Calculated properties

MoTiSe2Te2 (P2/m) | r2SCAN+rVV10 | softest optical mode frequency at q = 0 (negative if unstable) 98.40 cm-1
NaInRuH6 (P312, #149) | MACE-MPA-0 (machine-learned potential) | softest optical mode frequency at q = 0 (negative if unstable) 97.44 cm-1
Ca4PCl5 (C2/m, #12), -2% axial strain in the [100] direction | PBEsol | softest optical mode frequency at q = 0 (negative if unstable) 55.97 cm-1 | mean electronic dielectric constant ε∞ 3.676 | static refractive index n(0) averaged over directions 1.917
BeCd2ZnTe4 (R3m, #160), (0001) plane strained biaxially by +1% | r2SCAN | softest optical mode frequency at q = 0 (negative if unstable) 27.14 cm-1
MgCd3S4 (I-42m, #121) | PBEsol | softest optical mode frequency at q = 0 (negative if unstable) 58.74 cm-1 | mean electronic dielectric constant ε∞ 5.614 | static refractive index n(0) averaged over directions 2.369 | extraordinary minus ordinary refractive index -0.002
MgYPd (P6_3/mmc, #194) | PET-OMat-S (machine-learned potential) | softest optical mode frequency at q = 0 (negative if unstable) 36.42 cm-1
NbIr2Cu (I4/mmm, #139) | PBEsol | softest optical mode frequency at q = 0 (negative if unstable) 134.2 cm-1 | phonon contribution to the basal-plane electrical resistivity at room temperature 15.98 uOhm cm | c-axis resistivity due to electron-phonon scattering at room temperature 8.820 uOhm cm | electron-phonon coupling constant λ 0.349 | average distance an electron travels between collisions at room temperature 7.528 nm
B2Cl3I3 (Pm, #6), under 4.5 GPa pressure | rVV10 | softest optical mode frequency at q = 0 (negative if unstable) 43.74 cm-1